Computed values

Q: What does r2SCAN+rVV10 give for C₂₈H₄₆Pb [No. 2]?
A: The Vzz at the Pb nucleus is 22.3 ×10²¹ V/m² and the lead electric field gradient (EFG) asymmetry parameter is 0.57.

Task: estimate the r2SCAN+U+rVV10 result for MnH₂F₆ [No. 15].
Answer: E_f -2.1 eV atom⁻¹

Task: estimate the r²SCAN result for HfNbCN [No. 160].
Answer: interband ε2 at 3 eV 5.3 and interband ε2 at 5 eV 9.6

Task: estimate the r2SCAN and r2SCAN+rVV10 result for MgAl₂Se₄ [No. 82].
Answer: largest linear electro-optic coefficient 1.69 pm/V, max. electro-optic FOM (n³r) 18.9 pm/V and max. EO figure of merit n³r/εr (εr parallel to the field) 2.56 pm/V

Task: estimate the r2SCAN+rVV10 result for (H₃O)In(HPO₃)₂ [No. 186].
Answer: me* in the ab plane 0.52 m0 and effective electron mass in the c direction 1.4 m0

Task: estimate the PET-OMAD-S (machine-learned potential) result for CaMgAl₄ [No. 216].
Answer: volume per atom 20 Å^3/atom

Q: What does r2SCAN + SOC give for negative charge carriers (e⁻) in sodium hydrogen fluoride [No. 166]?
A: The peak τ-scaled power factor σS²/τ at 300 K is 3.3 ×10¹⁰ W/(m K² s), the peak τ-scaled power factor σS²/τ at 600 K is 9.3 ×10¹⁰ W/(m K² s) and the peak τ-scaled power factor σS²/τ at 900 K is 17 ×10¹⁰ W/(m K² s).

Q: What does HSE06 + SOC give for electrons in Ti2Ru3As2 [R3m]?
A: The thermopower at 600 K for a doping level of 1e+18 cm⁻³ is -627 uV/K, the thermopower at 600 K for a doping level of 1e+19 cm⁻³ is -431 uV/K, the thermopower at 600 K for a doping level of 1e+20 cm⁻³ is -252 uV/K and the thermopower at 600 K for a doping level of 1e+21 cm⁻³ is -111 uV/K.

Q: What does r2SCAN+rVV10 give for Rb₃Sc₂InS₆ [No. 12]?
A: The m*h,a is 1.1 m0, the hole mass along the b-axis is 1.1 m0 and the effective hole mass along the ab-plane normal is 6.0 m0.

Task: estimate the r²SCAN result for IrSn₄ [No. 142].
Answer: ε1 at 633 nm 3.4 and imaginary relative permittivity (2nk) at 633 nm 29

Task: estimate the r²SCAN result for Mn3GeN [Pm-3m].
Answer: electronic density of states at the Fermi level N(EF) 0.43 per eV per atom

Q: What does r²SCAN give for Rh₇Bi [No. 225]?
A: The bulk modulus is 237 GPa.